DFT-r2SCAN gives SrMg$_2$Cu$_2$Ge$_2$ [R-3m, #166] a superconducting temperature at other mu star (0.10) of 0.00 K and a superconducting temperature at other mu star (0.16) of 0.00 K. PBEsol + SOC predicts that NiIrZn2 [P4/mmm] has a superconducting temperature at other mu star (0.10) of 0.00 K and a superconducting temperature at other mu star (0.16) of 0.00 K. PBEsol + SOC predicts that fcc Th has a superconducting temperature at other mu star (0.10) of 1.0 K and a superconducting temperature at other mu star (0.16) of 0.27 K. PBEsol + SOC predicts that TiP-type HfAs [P6$_3$/mmc, #194] has a superconducting temperature at other mu star (0.10) of 0.00 K and a superconducting temperature at other mu star (0.16) of 0.00 K. DFT-r2SCAN gives ordered ScSe$_{0.25}$S$_{0.75}$ [P6$_3$/mmc, #194] a superconducting temperature at other mu star (0.10) of 0.55 K and a superconducting temperature at other mu star (0.16) of 0.00 K. DFT-r2SCAN gives BaPt$_2$Ga$_4$ [Immm, #71] a superconducting temperature at other mu star (0.10) of 0.46 K and a superconducting temperature at other mu star (0.16) of 0.00 K. DFT-r2SCAN gives Li$_4$RhH$_4$ [I4/m, #87] a superconducting temperature at other mu star (0.10) of 0.34 K and a superconducting temperature at other mu star (0.16) of 0.00 K. DFT-r2SCAN predicts that Ca$_6$Mg$_2$O [Fm-3m, #225] has a superconducting temperature at other mu star (0.10) of 0.00 K and a superconducting temperature at other mu star (0.16) of 0.00 K. DFT-r2SCAN predicts that beta-WP$_2$ has a superconducting temperature at other mu star (0.10) of 0.00 K and a superconducting temperature at other mu star (0.16) of 0.00 K. PBEsol + SOC predicts that Pd$_3$Te$_4$ [Fd-3m, #227] has a superconducting temperature at other mu star (0.10) of 0.95 K and a superconducting temperature at other mu star (0.16) of 0.24 K. DFT-r2SCAN gives Sr$_2$Ca$_2$In$_2$N [I4$_1$/amd, #141] a superconducting temperature at other mu star (0.10) of 0.00 K and a superconducting temperature at other mu star (0.16) of 0.00 K. DFT-r2SCAN predicts that inverse perovskite Lu$_3$InN has a superconducting temperature at other mu star (0.10) of 0.00 K and a superconducting temperature at other mu star (0.16) of 0.00 K. DFT-r2SCAN predicts that ordered Ta$_{0.5}$Nb$_{0.5}$Mn [P4/mmm, #123] has a superconducting temperature at other mu star (0.10) of 0.00 K and a superconducting temperature at other mu star (0.16) of 0.00 K. DFT-r2SCAN predicts that Ni$_6$BP$_2$ [P-62m, #189] has a superconducting temperature at other mu star (0.10) of 0.00 K and a superconducting temperature at other mu star (0.16) of 0.00 K. DFT-r2SCAN predicts that TiO [P-62m] has a superconducting temperature at other mu star (0.10) of 0.00 K and a superconducting temperature at other mu star (0.16) of 0.00 K. DFT-r2SCAN predicts that CaPd$_5$Si$_2$ [Immm, #71] has a superconducting temperature at other mu star (0.10) of 0.16 K and a superconducting temperature at other mu star (0.16) of 0.00 K.